Computed values

r2SCAN+rVV10 run on K2Ba6Ge4Te5 [C2] finished: net moment per formula unit = 0.00 μB
r2SCAN meta-GGA run on Sr₂MgB₂O₆ [C2/m, #12] finished: net moment per formula unit = 0.00 μB
r2SCAN meta-GGA run on barium manganese iron oxide Ba₃Mn₂Fe₂O₈ [P4̄, #81] finished: net moment per formula unit = 0.00 μB
r2SCAN+U run on WAuSbO₆ [C2/c, #15] finished: net moment per formula unit = 0.00 μB
r2SCAN meta-GGA run on CuMnPu2O8 [Cmmm] finished: net moment per formula unit = 8.00 μB
GGA-PBEsol run on lutetium oxide Lu₈O₁₁ [Cc, #9] finished: net moment per formula unit = 0.00 μB
HSE06 hybrid DFT run on nickel silicide Ni₇Si [P6̄m2, #187] (remark: another spin order may be lower) finished: net moment per formula unit = 5.17 μB
r2SCAN+rVV10 run on TiAuSn intermetallic [F4̄3m, #216] finished: net moment per formula unit = 1.0 μB
r2SCAN meta-GGA run on BaIr₂Zn₂ intermetallic [I4/mmm, #139] finished: net moment per formula unit = 0.00 μB
r2SCAN+U+rVV10 run on CrNH₃F₃ [Aem2, #39] finished: net moment per formula unit = 0.00 μB
GGA-PBE run on 2H delafossite AlAuO₂ finished: net moment per formula unit = 0.00 μB
WC run on ZrCo₅ intermetallic [Cmmm, #65] (remark: another spin order may be lower) finished: net moment per formula unit = 5.44 μB